[PET-MAD-S 1.6 (machine-learned potential)] YHfRuAg [P4mm]: unit cell volume = 80.31 Å³, number of formula units Z = 1